r2SCAN predicts that antiperovskite Sc3InC (Pm-3m) has a plasma energy of 0.74 eV, a r.m.s. Fermi speed of 2.47 ×10⁵ m/s and a bulk resistivity × electron mean free path of 228 ×10⁻¹⁶ Ω m². r2SCAN gives tetragonal Sc3NbRu4 (I4/mmm) a plasma energy of 5.64 eV, a r.m.s. Fermi speed of 7.12 ×10⁵ m/s, a bulk resistivity × electron mean free path of 11.7 ×10⁻¹⁶ Ω m², a lowest Drude plasma frequency of 5.34 eV, a maximum plasma energy ħω_p of 5.78 eV and an electrical resistivity times electron mean free path (ρ·λ) for transport along the best axis of 11.1 ×10⁻¹⁶ Ω m².